First-principles data

formula	symmetry	theory	energy above the ground-state hull [meV per atom]	cohesive energy of the solid [eV per atom]	volumetric mass density [g/cm^3]	ΔEf with SOC [eV per atom]
K6InSb3	P1	r2SCAN+rVV10	0.0	2.24	2.96	-0.582